DFT results

According to r2SCAN+U+rVV10, CoSnF4 (P21/c, #14) has a unit cell volume (48 atoms) of 663.4 Å³.
According to r2SCAN+U, Lu7Cr5O18 (P21/m, #11) has a unit cell volume of 661.8 Å³ and a number of atoms in the cell of 60.
According to r²SCAN, SnGe3Te4 (C2/m, #12) has a unit cell volume of 448.7 Å³ and a number of formula units Z of 2.
At the r²SCAN level, La2WO5 (Cm, #8) shows a unit cell volume (Z = 6) of 758.4 Å³ and a volume per atom of 15.80 Å³.